DFT-r2SCAN predicts that intermetallic Mg2Hf3Pt3 (P63/mcm, No. 193) has a position of the reflectivity dip of 410 nm and a R at the reflectance dip of 38 %.

r²SCAN+U predicts that YNi7O12 (Im-3) has a position of the reflectivity dip of 560 nm and a R at the reflectance dip of 24 %.

DFT-r2SCAN predicts that intermetallic ZrNiAl4 (Cmcm, No. 63) has a position of the reflectivity dip of 660 nm and a R at the reflectance dip of 55 %.

DFT-r2SCAN predicts that CaSc3S4 (Cmmm) has a position of the reflectivity dip of 470 nm and a R at the reflectance dip of 3 %.

DFT-r2SCAN predicts that Ca2Pd3ZnGe4 (calcium palladium zinc germanide) (P-4m2, No. 115) has a position of the reflectivity dip of 420 nm and a R at the reflectance dip of 30 %.

DFT-r2SCAN predicts that intermetallic Y3RuZn (Fmmm, No. 69) has a position of the reflectivity dip of 410 nm and a R at the reflectance dip of 49 %.

DFT-r2SCAN predicts that intermetallic Hf3In (I4/mmm, No. 139) has a position of the reflectivity dip of 660 nm and a R at the reflectance dip of 50 %.

DFT-r2SCAN predicts that AuNb4SiC2 (P-6m2, No. 187) has a position of the reflectivity dip of 440 nm and a R at the reflectance dip of 47 %.

DFT-r2SCAN gives SrPd2As2 (P4/nmm) a position of the reflectivity dip of 410 nm and a R at the reflectance dip of 20 %.

DFT-r2SCAN predicts that intermetallic Li6Mg3Tl (P21/m, No. 11) has a position of the reflectivity dip of 670 nm and a R at the reflectance dip of 74 %.

DFT-r2SCAN gives BaAgGe (barium silver germanide) (Imm2, No. 44) a position of the reflectivity dip of 410 nm and a R at the reflectance dip of 47 %.

DFT-r2SCAN gives intermetallic La4Pt3Au (Pmm2, No. 25) a position of the reflectivity dip of 540 nm and a R at the reflectance dip of 37 %.